Crystal	Space group	Case	Method	Mean Ir 4f7/2 BE (with core hole) [eV]	Range of Ir 4f7/2 core-level binding energies across sites [eV]
NaTiIr2	Fm-3m	element: Ir	r²SCAN, with a core hole	59.57	0.00